DFT results

tetragonal Co-Ni-Cu compound Co5NiCu [I4mm] by PBEsol => volume of the conventional unit cell (14 atoms) 147.5 Å³, volume per atom 10.54 Å³
triclinic Al2TeS5 [P1] by r2SCAN+rVV10 => unit cell volume 1553 Å³, number of formula units Z 8